DFT results

Within r2SCAN+D3(BJ)-ATM, CsRbHgGeSe4 (I222) is found to have a unit cell volume (Z = 2) of 496.2 Å³.